Calculated properties

r2SCAN+U run on Na₂NiHfO₄ (P2/m) finished: b-axis electron effective mass = 6.7 m_0, effective mass of electrons along the crystallographic c axis = 12 m_0
r²SCAN run on KInGeO₄ (P2₁/m) finished: a-axis electron effective mass = 0.33 m_0, b-axis electron effective mass = 0.35 m_0, out-of-plane (⊥ ab) electron effective mass m* = 0.59 m_0
r2SCAN+rVV10 run on NaSbBr₂Cl₄ (P4₂/m) finished: electron effective mass in the ab plane = 1.7 m_0, effective mass of electrons along the crystallographic c axis = 2.8 m_0
r2SCAN+rVV10 run on As2P (Cm) finished: electron effective mass at 6° from the normal to the bc plane = 0.21 m_0, b-axis electron effective mass = 0.37 m_0, electron mass 6° off the c-axis = 0.85 m_0
r²SCAN run on Li₃AuO₂ (P4₂/mnm) finished: electron effective mass in the ab plane = 2.3 m_0, effective mass of electrons along the crystallographic c axis = 0.66 m_0
r²SCAN run on RbGeB₃O₇ (Pna2₁) finished: a-axis electron effective mass = 0.53 m_0, b-axis electron effective mass = 0.61 m_0, effective mass of electrons along the crystallographic c axis = 0.70 m_0
r2SCAN+rVV10 run on MgTe₂F₁₀ (Ibam) finished: a-axis electron effective mass = 1.3 m_0, effective mass of electrons along the crystallographic c axis = 1.5 m_0, b-axis electron effective mass = 2.1 m_0
r²SCAN run on RaInIO₆ (P312) finished: electron effective mass in the ab plane = 0.46 m_0, effective mass of electrons along the crystallographic c axis = 0.52 m_0
r2SCAN+U run on perovskite Mn₂CrSbO₆ finished: b-axis electron effective mass = 1.2 m_0, electron effective mass along a direction 28° from the reciprocal axis c* = 1.3 m_0, electron mass 28° off the a-axis = 1.8 m_0
r2SCAN+rVV10 run on Cs₂PtPo₂ (Immm) finished: a-axis electron effective mass = 0.35 m_0, b-axis electron effective mass = 0.40 m_0, effective mass of electrons along the crystallographic c axis = 3.2 m_0
r2SCAN+rVV10 run on CeEuAgTe₃ (Cmcm) finished: a-axis electron effective mass = 0.80 m_0, b-axis electron effective mass = 1.2 m_0, effective mass of electrons along the crystallographic c axis = 1.8 m_0
r2SCAN+U run on CoTiV4O12 (C2) finished: electron effective mass at 16° from [101̄] = 2.8 m_0, b-axis electron effective mass = 3.7 m_0, electron effective mass at 20° from [101] = 4.0 m_0
r²SCAN run on Sr3ZnPtO6 (R-3c) finished: electron effective mass in the ab plane = 9.1 m_0, effective mass of electrons along the crystallographic c axis = 6.9 m_0
r2SCAN+rVV10 run on LiTmIn₂Cl₆ (P2₁/c) finished: a-axis electron effective mass = 0.56 m_0, b-axis electron effective mass = 0.58 m_0, out-of-plane (⊥ ab) electron effective mass m* = 0.92 m_0
r²SCAN run on SrPdF₆ (R3̄m) finished: electron effective mass in the ab plane = 3.7 m_0, effective mass of electrons along the crystallographic c axis = 1.4 m_0
r2SCAN+rVV10 run on monoclinic potassium hexabromotellurate finished: b-axis electron effective mass = 0.60 m_0, electron effective mass along a direction 16° from the reciprocal axis c* = 0.74 m_0, electron mass 16° off the a-axis = 1.2 m_0
r²SCAN run on Zn₂(TeO₃)F₂ (Pnma) finished: a-axis electron effective mass = 0.97 m_0, b-axis electron effective mass = 2.5 m_0, effective mass of electrons along the crystallographic c axis = 3.7 m_0
r2SCAN+rVV10 run on CaBr₂·6H₂O (P321) finished: electron effective mass in the ab plane = 0.42 m_0, effective mass of electrons along the crystallographic c axis = 0.43 m_0
r²SCAN run on Cs₂K₂RuO₄ (C2/m) finished: electron mass 4° off the a-axis = 4.6 m_0, b-axis electron effective mass = 8.7 m_0, electron effective mass along a direction 4° from the reciprocal axis c* = 22 m_0
r2SCAN+rVV10 run on Rb₂CaCl₃F (Immm) finished: b-axis electron effective mass = 0.43 m_0, a-axis electron effective mass = 0.44 m_0, effective mass of electrons along the crystallographic c axis = 0.48 m_0
r2SCAN+rVV10 run on C₉H₁₄ClNO₆ (C2/c) finished: b-axis electron effective mass = 4.2 m_0, electron effective mass at 16° from [101̄] = 5.0 m_0, electron effective mass at 9° from [101] = 9.7 m_0
r²SCAN run on Na2CaTeS4 (Imma) finished: a-axis electron effective mass = 0.17 m_0, effective mass of electrons along the crystallographic c axis = 0.66 m_0, b-axis electron effective mass = 0.68 m_0
r2SCAN+U run on RbFe(SO₄)₂ (P3̄) finished: electron effective mass in the ab plane = 7.2 m_0
r2SCAN+rVV10 run on Ag₂MgSnSe₄ (I4̄) finished: electron effective mass in the ab plane = 0.14 m_0, effective mass of electrons along the crystallographic c axis = 0.12 m_0
r2SCAN+rVV10 run on C30H16N4 (P-1) finished: electron effective mass at 4° from the normal to the bc plane = 1.1 m_0, electron effective mass at 5° from [011̄] = 2.6 m_0
r²SCAN run on Ba2SrCu2HgO6 (P4/mmm) finished: electron effective mass in the ab plane = 0.59 m_0, effective mass of electrons along the crystallographic c axis = 30 m_0
r²SCAN run on Y₃IrO₆ (R3̄) finished: electron effective mass in the ab plane = 4.1 m_0, effective mass of electrons along the crystallographic c axis = 7.6 m_0
r2SCAN+rVV10 run on C6H12PON3 (R3m) finished: electron effective mass in the ab plane = 1.2 m_0, effective mass of electrons along the crystallographic c axis = 0.95 m_0
r2SCAN+rVV10 run on Ba₂PaP₃ (C2/m) finished: electron effective mass at 5° from [101] = 0.45 m_0, b-axis electron effective mass = 0.55 m_0, electron effective mass at 3° from [101̄] = 1.3 m_0
r2SCAN+U+rVV10 run on TiBrCl (Pmn21) finished: a-axis electron effective mass = 4.6 m_0, b-axis electron effective mass = 6.8 m_0
r2SCAN+rVV10 run on C₁₄H₁₉BrO₄ (P2₁) finished: b-axis electron effective mass = 2.6 m_0, a-axis electron effective mass = 8.3 m_0
r²SCAN run on PtGe₃P₂ (P1) finished: electron effective mass at 11° from [11̄1̄] = 0.12 m_0, electron effective mass at 12° from [11̄1] = 0.24 m_0, electron effective mass at 12° from [110] = 1.3 m_0